{"formula": "lithium copper fluoride Li2CuF5", "sg": "C2/c", "xc": "DFT-r2SCAN", "nearest-neighbour Cu–F distance [Å]": 1.86, "nearest-neighbour Li–F distance [Å]": 1.87}
{"formula": "Cs3TbEr2Se6", "sg": "C2/m", "xc": "r2SCAN+rVV10", "electron DOS mass mde [m0]": 1.1, "electron effective density of states (Nc) at 300 K [per cm³]": 3e+19, "energy of the next conduction band above the lowest one [eV]": 0.51, "effective hole mass [m0]": 0.76, "density of states effective mass of holes [m0]": 1.5, "effective valence band density of states (300 K) [per cm³]": 4.5e+19}
{"formula": "magnesium beryllium selenide MgBeSe2", "sg": "I-42d", "case": "holes in the valence band", "xc": "r2SCAN+SOC", "absolute Seebeck coefficient S(T = 300 K) at doping level N = 1e+18 cm⁻³ [μV K⁻¹]": 529, "absolute Seebeck coefficient S(T = 300 K) at doping level N = 1e+19 cm⁻³ [μV K⁻¹]": 337, "absolute Seebeck coefficient S(T = 300 K) at doping level N = 1e+20 cm⁻³ [μV K⁻¹]": 170, "absolute Seebeck coefficient S(T = 300 K) at doping level N = 1e+21 cm⁻³ [μV K⁻¹]": 59}
{"formula": "lanthanum rhodium germanide LaRh2Ge2", "sg": "I4/mmm", "xc": "DFT-r2SCAN", "electronic DOS at the Fermi energy [per eV per atom]": 0.48}
{"formula": "Sc2SbTe", "sg": "R3m", "xc": "PET-OMat-S (machine-learned potential)", "elastic Debye temperature θD [K]": 272.9}
{"formula": "PtZr2Se6", "sg": "P-31m", "xc": "r2SCAN+rVV10", "net spin moment [μB/atom]": 0.00}
{"formula": "NiPd4Pt", "sg": "P2/m", "xc": "DFT-r2SCAN", "nearest-neighbour Ni–Pd distance [Å]": 2.66, "nearest-neighbour Pd–Pt distance [Å]": 2.70}
{"formula": "Ba4SnTe3S12", "sg": "Pm", "xc": "DFT-PBEsol", "average bond length from Te to its 3 closest atoms [Å]": 2.460, "average bond length from Sn to its 3 closest atoms [Å]": 2.511}
{"formula": "ZrPtS3Te", "sg": "P3m1", "case": "Fe substituting for Pt, 1 in 4", "xc": "mTASK", "cell spin magnetic moment [μ_B]": 4, "largest on-site spin moment [μ_B]": 3.702}
{"formula": "La2AgZn2 intermetallic", "sg": "P4/mbm", "xc": "DFT-r2SCAN", "plasma frequency ωp [eV]": 3.21, "square root of the mean-square Fermi velocity [×10⁵ m/s]": 3.60, "ρ0λ product [×10⁻¹⁶ Ω m²]": 18.8, "minimum plasma energy ħω_p [eV]": 3.02, "maximum Drude plasma frequency [eV]": 3.57, "resistivity–mean free path product along the best axis [×10⁻¹⁶ Ω m²]": 15.2}
{"formula": "NaAg(NO2)2", "sg": "Fdd2", "xc": "DFT-r2SCAN", "refractive index for polarisation parallel to the a-axis": 1.502, "refractive index for light polarized along the b axis": 1.828, "refractive index for light polarized along the c axis": 1.692}
{"formula": "C6H16Cl4MnN2", "sg": "P2_1/m", "xc": "r2SCAN+rVV10", "convex hull distance ΔE_hull [meV atom⁻¹]": 104, "cohesive energy (E_coh) [eV/atom]": 3.97, "mass density [g/cc]": 1.79}
{"formula": "niobium nickel silicide NbNiSi", "sg": "P4/nmm", "case": "(100) surface plane, 3.5 Å thick layer", "xc": "DFT-r2SCAN", "average DOS within approximately ±0.2 eV of the Fermi level [states/eV per atom]": 0.752}
{"formula": "neodymium nickel manganese oxide Nd2NiMnO6", "sg": "P2_1/c", "case": "at T = 600 K", "xc": "r2SCAN+U", "percentage ratio of third-order to harmonic forces under classical thermal sampling": 20, "four-phonon percentage of the total scattering rate of heat-carrying phonons": 7, "Wigner coherence term as a percentage of total κL": 18}
{"formula": "Ta2Mo2CoIrRh2", "sg": "Pmmm", "case": "(1+1) SL", "xc": "PET-OMat-S (machine-learned potential)", "bulk modulus B [GPa]": 247}
{"formula": "MnTa2Se2S4", "sg": "Cc", "xc": "r2SCAN+rVV10", "mean atomic volume [Å3/atom]": 19.9}
{"formula": "Rh5Ir2Pt5 intermetallic", "sg": "C2/m", "xc": "DFT-r2SCAN", "mean atomic volume [Å3/atom]": 14.4}
{"formula": "hexalithium uranate", "sg": "R-3m", "xc": "DFT-r2SCAN", "E_f [eV/atom]": -2.57}
{"formula": "silver indium aluminum selenide AgIn4AlSe8", "sg": "P-42m", "xc": "r2SCAN+SOC", "r2SCAN band gap with spin-orbit coupling [eV]": 0.83}
{"formula": "zinc manganese selenide Zn3MnSe4", "sg": "P-43m", "case": "at T = 300 K", "xc": "DFT-r2SCAN", "50% thermal conductivity accumulation frequency [cm-1]": 28, "90% thermal conductivity accumulation frequency [cm-1]": 59}
{"formula": "BaAl2(P2O7)2", "sg": "P-1", "xc": "DFT-r2SCAN", "convex hull distance ΔE_hull [meV atom⁻¹]": 0.0, "cohesive energy (E_coh) [eV/atom]": 5.81, "mass density [g/cc]": 3.36}
{"formula": "Sc8In", "sg": "I4/mmm", "xc": "DFT-r2SCAN", "lowest zone-center optical phonon frequency (negative if imaginary) [cm-1]": 107.8}
{"formula": "Sr3B6O11F2", "sg": "P2_1", "xc": "DFT-r2SCAN", "remark": "signs depend on the cell's orientation", "r22 (electronic contribution) [pm/V]": -0.61, "r61 (electronic contribution) [pm/V]": 0.41, "r12 (electronic contribution) [pm/V]": 0.41, "r41 (electronic contribution) [pm/V]": 0.29, "r63 (electronic contribution) [pm/V]": 0.29, "r52 (electronic contribution) [pm/V]": 0.29}
{"formula": "hexagonal ditantalum nitride", "sg": "P-31m", "xc": "DFT-r2SCAN", "R(450 nm) [%]": 48, "R(550 nm) [%]": 53, "R(633 nm) [%]": 52, "R(650 nm) [%]": 53}